{"compound": "Al2SbAs", "space_group": "R3m", "method": "MACE-MPA-0 (machine-learned potential)", "conventional cell volume (hexagonal axes, 12 atoms) [Å³]": 316.2, "volume per atom [Å³]": 26.35}
{"compound": "HgCdSBr", "space_group": "Cmmm", "method": "AM05", "conventional cell volume (Z = 8) [Å³]": 883.5}
{"compound": "Al5InAs5Sb", "space_group": "Cm, #8", "method": "r2SCAN", "conventional cell volume (24 atoms) [Å³]": 594.6}
{"compound": "VHf2WC4", "space_group": "Pmmm", "method": "r2SCAN", "conventional cell volume [Å³]": 88.35, "number of atoms in the cell": 8}